| Formula | Space group | Theory | States at the Fermi level [per eV per atom] |
|---|---|---|---|
| Zn2Au4Ca2Ba3 | P-3m1 | r2SCAN | 0.54 |
| Sn2Mg5 | Cmcm | r2SCAN | 0.35 |
| ZnNiScY | F-43m | r2SCAN | 0.59 |
| PdRhSc2 | P4/mmm | r2SCAN | 0.52 |
| Zn5Ir2La | Immm | r2SCAN | 0.33 |
| Zr2B | R3m | r2SCAN | 0.59 |
| K5OCl | C2/c | r2SCAN+rVV10 | 0.30 |
| SnLaOS2 | P4/nmm | r2SCAN | 0.22 |
| Co3MnTi2 | P-3m1 | r2SCAN | 0.33 |
| FePd6Au | P4/mmm | r2SCAN | 0.77 |
| Ta4VRu5 | P4/mmm | r2SCAN | 0.89 |
| Pu3YTe4 | Cmmm | r2SCAN+rVV10 | 0.84 |
| Cu2MgSbSe4 | I-42m | r2SCAN+rVV10 | 0.44 |
| Sc5Au4Al | P4/mmm | r2SCAN | 0.59 |
| ScBC | Immm | r2SCAN | 0.11 |
| AlFeSb6 | C2/m | r2SCAN+rVV10 | 0.33 |
| Rh4Zr3Ge4 | Immm | r2SCAN | 0.52 |
| RaMn2Cm2O7 | I4/mmm | r2SCAN+U | 0.078 |
| CuBaAs2 | Cmcm | r2SCAN | 0.28 |
| ZrHf2C2 | R-3m | r2SCAN | 0.49 |
| Sn7Mn4Tm4 | I4/mmm | r2SCAN | 0.31 |
| Ga4Co8Fe3Mn | R-3m | r2SCAN | 0.42 |
| HfMg | P4/nmm | r2SCAN | 0.38 |
| BiPd6Nb | P4/mmm | r2SCAN | 0.64 |